crystal; symmetry; functional; result
monoclinic PbBiO₂F; P2₁/m; SevenNet-l3i5 (machine-learned potential); conventional cell volume (Z = 2) 189.9 Å³
monoclinic V₂Au; C2/m; HISS; unit-cell volume (Z = 4) 172.8 Å³
monoclinic Ni₃Fe; P2/m; DFT (PBEsol); "volume of the unit cell 84.68 Å³; number of atoms in the cell 8"
orthorhombic InGaAlP₃; Imm2; PET-OMat-S (machine-learned potential); "cell volume 271.1 Å³; number of atoms in the cell 12"
GaAl5As6; Pmm2; GFN1-xTB (tight binding); "conventional cell volume 264.6 Å³; number of formula units Z 1"
CaAu2Ge2; I4/mmm; r²SCAN+SOC; unit-cell volume (10 atoms) 203.2 Å³
cubic Ni₂AgS₄; Fd-3m; r2SCAN meta-GGA; "volume of the unit cell 945.5 Å³; number of atoms in the cell 56"
trigonal Sr₃Al₂VO₉; P-3m1; r2SCAN meta-GGA; "unit cell volume 164.4 Å³; number of atoms in the cell 15; volume per atom 10.96 Å³"
tetragonal In₂Ga₂AlP₅; I-4m2; HISS; "volume of the unit cell 440.5 Å³; number of atoms in the cell 20"
TaMoS3Se; P3m1; r²SCAN+D3(BJ); "volume of the conventional unit cell (6 atoms) 116.0 Å³; volume per atom 19.33 Å³"
monoclinic KCe(CO₃)(PO₄); P2₁; r2SCAN meta-GGA; conventional cell volume (22 atoms) 316.4 Å³
K3ClBr2; P-3m1; DFT (PBEsol); "cell volume 201.0 Å³; number of formula units Z 1"